Calculated properties

m-O2Zr, complex of a nitrogen-for-oxygen substitution and a tantalum-for-zirconium substitution (NO–TaZr); DFT (r2SCAN) (remark: N_O–Ta_Zr(+8) may not be converged); metastable (7+/8+) transition level above the valence band: -0.39 eV
HfO4Zr [Pc], complex of a silicon-for-hafnium substitution and a vacant hafnium site (SiHf–VHf), an ordered alloy; hybrid DFT (HSE06) (remark: the host may rearrange around Si_Hf–v_Hf(-1)); metastable (2−/−) double acceptor level above the valence band: 1.82 eV; metastable (2−/−) double acceptor level below the conduction band: 3.77 eV